Calculated properties

Rb₂PbSe₂ in Ibam, #72 / PBEsol / mean atomic volume 39 Å^3/atom
BaAu₃Sn in P4/nmm, #129 / r2SCAN / imaginary dielectric function ε2 (interband only) at 0.5 eV 27 / imaginary dielectric function ε2 (interband only) at 0.75 eV 24 / imaginary dielectric function ε2 (interband only) at 1 eV 27 / imaginary dielectric function ε2 (interband only) at 1.25 eV 21 / imaginary dielectric function ε2 (interband only) at 1.5 eV 19 / imaginary dielectric function ε2 (interband only) at 2 eV 12
YScRh₂ in P4/mmm, #123 / r2SCAN / Y-4d N(EF) per eV per Y atom 0.27 / Sc-3d N(EF) per eV per Sc atom 0.21 / Rh-4d N(EF) per eV per Rh atom 0.30
corundum (aluminum oxide), copper-nitrogen pair (Cuᵢ–N_O) / HSE06 (remark: the host may rearrange around N_O–Cu_i(-2)) / metastable (-2/-1) defect level above the top of the valence band 7.12 eV / metastable (-2/-1) defect level below the bottom of the conduction band 0.98 eV
tetragonal ZrS(001) on top of rhombohedral NaLuS₂(101̄4) / r2SCAN+rVV10 (remark: this method failed a lab check: work of separation) / work of separation per unit area 0.457 J/m²
Sc₅Pd₄Pt in P4/mmm, #123 / r2SCAN / wavelength of the reflectance dip 440 nm / dip reflectance 18 %
Cs₂KFeF₆ in Fm3̄m, #225 / r2SCAN+U (remark: the magnetic order is undecided) / max. atomic moment 4.10 Bohr magnetons / magnetization 0.32 T / E(lowest non-FM order) − E(FM) 0.0 meV per magnetic atom
amorphous Ti62Zr38 oxide / r2SCAN+rVV10 (remark: a learned potential made the glass) / material density 4.59 g/cc
Zn₂Mn₃O₈ in P6₃mc, #186 / r2SCAN+U / average on-site plus induced spin moment μs per Mn 3 Bohr magnetons
Hf₃SiC₂ in P6₃/mmc, #194 / r2SCAN (remark: metallic, and in good metals electrons carry most of the heat) / bulk-to-shear modulus ratio 1.38 / longitudinal sound velocity 5.77 km/s / transverse elastic wave velocity vt 3.50 km/s / average sound velocity 3.87 km/s / Debye characteristic temperature 472 K / minimum lattice thermal conductivity 1.2 W/(m K)
AuScAs₂O₇ in C2, #5 / HSE06 / calculated band gap 3.2 eV
Rb₄AmO₄ in C2/m, #12 / r2SCAN / Am–O nearest-neighbor distance 2.18 Å / Rb–O nearest-neighbor distance 2.64 Å
Pd₄CuSn in C2/m, #12 / r2SCAN / density of states at the Fermi level with spin-orbit coupling 0.39 per eV per atom
InSiS3 in P-31m, electrons / HSE06 + SOC / thermoelectric power (TEP) at 600 K with doping of 1e+18 per cubic centimetre -396 μV/K / thermoelectric power (TEP) at 600 K with doping of 1e+19 per cubic centimetre -208 μV/K / thermoelectric power (TEP) at 600 K with doping of 1e+20 per cubic centimetre -90 μV/K
InBF4 in Pnma / HSE06 / high-frequency dielectric constant ε∞ 2.41 / refractive index n 1.55 / optical birefringence 0.003 / electronic zero-frequency reflectivity R(0) 0.047 / electronic polarizability αe 7.05 Å³ per formula unit
Ba₅Si₂N₆ in P2₁2₁2₁, #19, interstitial silicon (Siᵢ) / r2SCAN with HSE06 band edges / unpaired-electron count n_unp at a net charge of +4 0.00 / unpaired-electron count n_unp at a net charge of +2 0.00 / unpaired-electron count n_unp at a net charge of +1 1 / unpaired-electron count n_unp at a net charge of 0 0.00
HgGe2Bi2 in P-1 / r2SCAN+rVV10 / D_calc 8.68 g/cc / signed distance to the hull of all other phases (positive above) 40 meV/atom / E_coh 2.75 eV/atom / density of states at the Fermi level 0.06 per eV per atom
Ca₃SSe₂ in P3̄m1, #164, pressure: 2 GPa / PBEsol / lowest zone-centre optic mode frequency (negative when imaginary) 105.3 cm-1 / orientation-averaged phonon thermal conductivity at 300 K 10.22 W/(m K) / κ_lat ⊥ c at 300 K 10.54 W/(m K) / lattice contribution to the c-axis thermal conductivity at 300 K 9.586 W/(m K) / isotopically pure lattice thermal conductivity κ_pure at 300 K, averaged over x, y and z 10.80 W/(m K)
cubic Ag(100) on top of orthorhombic CaH₂(001), coincidence cell 3 / r2SCAN+rVV10 (remark: this method failed a lab check: work of separation) / work of separation per unit area 0.936 J/m²
Na₂HfSO₆ in R3̄, #148 / r2SCAN (remark: without LO-TO splitting) / ω_max(Γ) 923 cm-1
Pm₂TbYN₄ in P2/m, #10 / r2SCAN shifted to the HSE06 gap / refractive index n for 589 nm light polarised almost normal to the a–b plane 2.79 / real part of the refractive index at 589 nm with the electric field 5° off the a axis 2.81 / nb(589 nm) 2.81
MgIn₂Te₄ (magnesium indium telluride) in I4̄, #82 / r2SCAN+rVV10 / aa component of the lattice thermal conductivity tensor at 300 K (BTE with r2SCAN force constants) 2.62 W/(m K) / r2SCAN lattice thermal conductivity κL in the b direction at 300 K from the phonon Boltzmann equation 2.62 W/(m K) / κph ∥ c (300 K, BTE, r2SCAN) 3.17 W/(m K) / mean free path above which phonons carry half of the heat at 300 K (Boltzmann transport, r²SCAN) 62.7 nm / lattice contribution to the thermal conductivity at 300 K (directional average, single isotope per element, r2SCAN + BTE) 2.84 W/(m K) / relative weight of four-phonon processes in the scattering of heat-conducting phonons at 300 K (r2SCAN Boltzmann transport) 11.1 %
beta-Si3N4 in P63/m, Si on N's site next to a vacancy of N / HSE06 / association energy (energy cost of separating the pair) for Si_N•• + V_N• ⇌ (Si_N-V_N)••• -0.07 eV / association energy (energy cost of separating the pair) for Si_N• + V_N• ⇌ (Si_N-V_N)•• 0.05 eV / association energy (energy cost of separating the pair) for Si_N• + V_N× ⇌ (Si_N-V_N)• 1.17 eV / association energy (energy cost of separating the pair) for Si_N• + V_N′ ⇌ (Si_N-V_N)× 2.34 eV / association energy (energy cost of separating the pair) for Si_N′ + V_N′ ⇌ (Si_N-V_N)′′ 1.54 eV / association energy (energy cost of separating the pair) for Si_N′ + V_N′′ ⇌ (Si_N-V_N)′′′ 1.15 eV
PtGaS in P2₁, #4 / HSE06 / calculated band gap 0.6 eV